DFT results

We ran r2SCAN meta-GGA on Mg<sub>2</sub>Co<sub>2</sub>In (Immm) and found that its quadrupole coupling size (Co) is 32.5 MHz, its highest NQR line (Co) is 6.97 MHz, its field gradient Vzz (In) is 24.2 ×10²¹ V/m², its field gradient's asymmetry (In) is 0.65, its quadrupole coupling size (In) is 452 MHz and its highest NQR line (In) is 72.7 MHz.
When lithium hexafluoroplumbate (Li<sub>2</sub>PbF<sub>6</sub>) (P-31m) is calculated with mTASK, the electron effective mass is 1.40 m_e.
When LaTmSc<sub>2</sub>O<sub>6</sub> (Pmc2<sub>1</sub>) is calculated with r2SCAN meta-GGA (remark: 4f moments left out), the magnetic moment is 0.0 μB/atom.
We ran r2SCAN shifted to the HSE06 gap on Bi<sub>2</sub>P<sub>4</sub>O<sub>13</sub> (C2/c) and found that its refractive index at 589 nm (at 30° from a) is 1.74, its refractive index at 589 nm (at 13° from c) is 1.78 and its refractive index at 589 nm (along b) is 1.78.
When AgZn<sub>2</sub>AlSe<sub>3</sub>S (Cm) is calculated with GGA-PBEsol, the electron effective mass is 0.12 m_e.
We ran r2SCAN+rVV10 with HSE06 band edges on monoclinic HfZrO<sub>4</sub> (001) [ferroelectric hafnia (100)] deposited on orthorhombic Ca<sub>2</sub>Si (001), fit 2 and found that its valence offset (film less substrate) is -4.74 eV and its conduction offset (film less substrate) is 0.300 eV.
When cubic ZnS (110) contacted by hexagonal NbN (10-11) is calculated with r2SCAN+rVV10 with HSE06 band edges (remark: this method failed a lab check: a barrier's change between two metals on one substrate), the electron barrier is 0.932 eV and the hole barrier is 2.47 eV.
We ran r2SCAN meta-GGA on PdAu<sub>3</sub> (I4/mmm) and found that its magnetic moment is 0.0 μB/atom.